Simulation summary

Crystal; Space group; Case; Method; Remark; Result
monoclinic Mo1 O6 Sr3; #14; hole-type charge carriers; r2SCAN + spin-orbit coupling; The holes are so heavy that they may hop rather than move in bands, which the calculation assumes; "highest power factor over relaxation time (300 K) 15 ×10¹⁰ W/(m K² s); highest power factor over relaxation time (600 K) 16 ×10¹⁰ W/(m K² s); highest power factor over relaxation time (900 K) 16 ×10¹⁰ W/(m K² s)"
triclinic As1 Cd1 Ge1 P1 Sn1; #1; conduction-band electrons; r2SCAN + spin-orbit coupling; The undoped crystal's own electrons and holes change the coefficient by 10 μV/K or more up to 10²⁰ per cm³ at 300 K, up to 10²⁰ at 600 K and up to 10²⁰ at 900 K, and the second set's often at heavier doping and lower temperature too. Those values hang on the overlap, and on giving electrons and holes the same relaxation time. r2SCAN can close a real gap. HSE06 gives these bands a gap of 0.04 eV; "highest power factor over relaxation time (300 K) 7.8 ×10¹⁰ W/(m K² s); highest power factor over relaxation time (600 K) 25 ×10¹⁰ W/(m K² s); highest power factor over relaxation time (900 K) 44 ×10¹⁰ W/(m K² s)"
tetragonal Bi2 F1 O4 Y1; #123; hole-type charge carriers; HSE06 + spin-orbit coupling; -; "highest power factor over relaxation time (300 K) 27 ×10¹⁰ W/(m K² s); highest power factor over relaxation time (600 K) 54 ×10¹⁰ W/(m K² s); highest power factor over relaxation time (900 K) 75 ×10¹⁰ W/(m K² s)"
monoclinic Ca3 P4 Si2; #14; hole-type charge carriers; HSE06 + spin-orbit coupling; -; "highest power factor over relaxation time (300 K) 3.5 ×10¹⁰ W/(m K² s); highest power factor over relaxation time (600 K) 8.1 ×10¹⁰ W/(m K² s); highest power factor over relaxation time (900 K) 14 ×10¹⁰ W/(m K² s)"
monoclinic O9 Sr3 W2; #15; hole-type charge carriers; HSE06 + spin-orbit coupling; -; "highest power factor over relaxation time (300 K) 13 ×10¹⁰ W/(m K² s); highest power factor over relaxation time (600 K) 19 ×10¹⁰ W/(m K² s); highest power factor over relaxation time (900 K) 22 ×10¹⁰ W/(m K² s)"
Na2Zn2O3; P21/c; electrons; r2SCAN + spin-orbit coupling; -; "highest power factor over relaxation time (300 K) 2.1 ×10¹⁰ W/(m K² s); highest power factor over relaxation time (600 K) 5.9 ×10¹⁰ W/(m K² s); highest power factor over relaxation time (900 K) 11 ×10¹⁰ W/(m K² s)"
rhombohedral C4 Mg3 O12 Sn1; #155; conduction-band electrons; HSE06 + spin-orbit coupling; -; "highest power factor over relaxation time (300 K) 6.1 ×10¹⁰ W/(m K² s); highest power factor over relaxation time (600 K) 14 ×10¹⁰ W/(m K² s); highest power factor over relaxation time (900 K) 19 ×10¹⁰ W/(m K² s)"
monoclinic Cu3 P1 S1 Se3; #8; conduction-band electrons; HSE06 + spin-orbit coupling; -; "highest power factor over relaxation time (300 K) 5.1 ×10¹⁰ W/(m K² s); highest power factor over relaxation time (600 K) 18 ×10¹⁰ W/(m K² s); highest power factor over relaxation time (900 K) 35 ×10¹⁰ W/(m K² s)"
orthorhombic La1 N1 O2 Ti1; #24; conduction-band electrons; HSE06 + spin-orbit coupling; -; "highest power factor over relaxation time (300 K) 14 ×10¹⁰ W/(m K² s); highest power factor over relaxation time (600 K) 46 ×10¹⁰ W/(m K² s); highest power factor over relaxation time (900 K) 81 ×10¹⁰ W/(m K² s)"
monoclinic Ag2 F6 Ge1; #14; hole-type charge carriers; r2SCAN + spin-orbit coupling; The holes are so heavy that they may hop rather than move in bands, which the calculation assumes; "highest power factor over relaxation time (300 K) 2.2 ×10¹⁰ W/(m K² s); highest power factor over relaxation time (600 K) 1.9 ×10¹⁰ W/(m K² s); highest power factor over relaxation time (900 K) 1.6 ×10¹⁰ W/(m K² s)"
hexagonal Na2 Se2; #194; conduction-band electrons; r2SCAN + spin-orbit coupling; The undoped crystal's own electrons and holes change the coefficient by 10 μV/K or more up to 10¹⁸ per cm³ at 900 K, and the second set's often at heavier doping and lower temperature too. Those values hang on the gap, and on giving electrons and holes the same relaxation time. r2SCAN usually makes a gap too narrow. HSE06 gives these bands a gap of 1.27 eV; highest power factor over relaxation time (300 K) 2.2 ×10¹⁰ W/(m K² s)
orthorhombic Ga1 Mg2 N4 P1; #31; hole-type charge carriers; r2SCAN + spin-orbit coupling; -; "highest power factor over relaxation time (300 K) 14 ×10¹⁰ W/(m K² s); highest power factor over relaxation time (600 K) 27 ×10¹⁰ W/(m K² s); highest power factor over relaxation time (900 K) 35 ×10¹⁰ W/(m K² s)"
tetragonal Ag2 Hg1 S4 Si1; #121; conduction-band electrons; r2SCAN + spin-orbit coupling; The undoped crystal's own electrons and holes change the coefficient by 10 μV/K or more up to 10¹⁸ per cm³ at 900 K, and the second set's often at heavier doping and lower temperature too. Those values hang on the gap, and on giving electrons and holes the same relaxation time. r2SCAN usually makes a gap too narrow. HSE06 gives these bands a gap of 1.53 eV; "highest power factor over relaxation time (300 K) 2.6 ×10¹⁰ W/(m K² s); highest power factor over relaxation time (600 K) 11 ×10¹⁰ W/(m K² s); highest power factor over relaxation time (900 K) 22 ×10¹⁰ W/(m K² s)"
TiGeO4; Cmmm; holes; r2SCAN + spin-orbit coupling; -; "highest power factor over relaxation time (300 K) 5.5 ×10¹⁰ W/(m K² s); highest power factor over relaxation time (600 K) 15 ×10¹⁰ W/(m K² s); highest power factor over relaxation time (900 K) 28 ×10¹⁰ W/(m K² s)"
monoclinic Ag2 Cd1 Se3 Si1 Te1; #8; hole-type charge carriers; HSE06 + spin-orbit coupling; -; "highest power factor over relaxation time (300 K) 19 ×10¹⁰ W/(m K² s); highest power factor over relaxation time (600 K) 35 ×10¹⁰ W/(m K² s); highest power factor over relaxation time (900 K) 47 ×10¹⁰ W/(m K² s)"
NaCdSb; Pnma; electrons; r2SCAN + spin-orbit coupling; The undoped crystal's own electrons and holes change the coefficient by 10 μV/K or more up to 10¹⁹ per cm³ at 600 K and up to 10¹⁹ at 900 K, and the second set's often at heavier doping and lower temperature too. Those values hang on the gap, and on giving electrons and holes the same relaxation time. r2SCAN usually makes a gap too narrow. HSE06 gives these bands a gap of 0.43 eV; "highest power factor over relaxation time (with a coefficient of at least 100 microvolt per K, 300 K) 5.5 ×10¹⁰ W/(m K² s); highest power factor over relaxation time (with a coefficient of at least 100 microvolt per K, 600 K) 17 ×10¹⁰ W/(m K² s); highest power factor over relaxation time (with a coefficient of at least 100 microvolt per K, 900 K) 52 ×10¹⁰ W/(m K² s)"